Task: estimate the r2SCAN meta-GGA result for HfNbMn3Ga (P63mc).
Answer: net magnetization 0.0 μ_B/atom

Task: estimate the r2SCAN meta-GGA result for Al2(CN2)3 (R-3c).
Answer: u_rms of Al along c at 298 K 0.062 angstrom, root-mean-square displacement of aluminum perpendicular to the c axis at 298 K 0.075 angstrom, u_rms of C along c at 298 K 0.066 angstrom, root-mean-square displacement of carbon perpendicular to the c axis at 298 K 0.080 angstrom, u_rms of N along c at 298 K 0.068 angstrom and root-mean-square displacement of nitrogen perpendicular to the c axis at 298 K 0.091 angstrom

Q: What does r²SCAN+rVV10 give for amorphous Se0.67Ge0.33 (remark: a learned potential made the glass; this method failed its lab check; its conductivities tend to be low)?
A: The Allen–Feldman κ at 100 K is 0.135 W/mK, the Allen–Feldman κ at 150 K is 0.146 W/mK, the Allen–Feldman κ at 200 K is 0.151 W/mK, the Allen–Feldman κ at 250 K is 0.154 W/mK, the Allen–Feldman κ at 400 K is 0.157 W/mK and the Allen–Feldman κ at 500 K is 0.158 W/mK.

Q: What does r2SCAN meta-GGA give for Mg2CuAu (Fm-3m)?
A: The number of 3d electrons per copper atom in filled states is 9.9, the centroid of the occupied Cu 3d PDOS (EF = 0) is -3.02 eV, the number of 5d electrons per gold atom in filled states is 9.8 and the centroid of the occupied Au 5d PDOS (EF = 0) is -5.33 eV.

Task: estimate the PET-MAD-S 1.6 (machine-learned potential) result for W3MoO12 (I4mm) (+1% biaxial strain in the (110) plane).
Answer: strain energy 1.585 meV atom⁻¹ and mean in-plane normal stress in the tension-positive convention 1.830 GPa

Q: What does r2SCAN meta-GGA give for Ba3Cu2Zn2P4 (P-3m1)?
A: The volume-normalized absorption cross section of a small nanosphere in water (400–700 nm) is 9.6 μm²/μm³ and the volume-normalized absorption cross section of a small nanosphere in water (700–1350 nm) is 0.91 μm²/μm³.

Q: What does r2SCAN meta-GGA give for Zn2SiO4-I?
A: The αa (300 K) is 0.1 ppm/°C, the axial thermal expansivity (1/b)(db/dT) at 300 K is 0.1 ppm/°C and the coefficient of thermal expansion (CTE) in the c direction at 300 K is 1.4 ppm/°C.
In experiments on it, the linear thermal expansion coefficient is 0.15 10⁻⁶/K (willemite, in the basal plane, 300 K) and the linear thermal expansion coefficient is 2 10⁻⁶/K (willemite, along c, 300 K).

Q: What does r²SCAN+U give for NiPt2F8 (C2/m)?
A: The maximum local spin magnetic moment μ_spin within a sphere is 1.73 Bohr magnetons.

Q: What does r2SCAN meta-GGA give for YPt7Sb2P2 (I4/mmm)?
A: The number of 5p electrons per antimony atom in filled states is 3.1, the centroid of the occupied Sb 5p PDOS (EF = 0) is -3.51 eV, the number of 3p electrons per phosphorus atom in filled states is 3.4 and the centroid of the occupied P 3p PDOS (EF = 0) is -5.10 eV.

Q: What does r²SCAN+rVV10 give for Cs2CaMgAs2 (P-4m2)?
A: The mean Cs Bader volume is 39.7 Å3, the mean Ca Bader volume is 14.6 Å3, the mean Mg Bader volume is 8.5 Å3 and the mean As Bader volume is 48.1 Å3.

Q: What does r2SCAN meta-GGA give for K2Hf3OF12 (R-3m) (T = 600 K)?
A: The 3rd-order/2nd-order force ratio in percent for thermal displacements with classical statistics is 22, the four-phonon share of heat-carrying phonon scattering in per cent is 14 and the off-diagonal contribution to lattice thermal conductivity in percent is 52.

Q: What does r²SCAN+U+rVV10 give for V(SO4)2 (C2/m)?
A: The S–O nearest-neighbor distance is 1.41 angstrom and the V–O nearest-neighbor distance is 1.89 angstrom.